Calculated properties

According to r2SCAN, LiRu2Si2 (I4/mmm) has a total magnetic moment per atom of 0.00 μB/atom.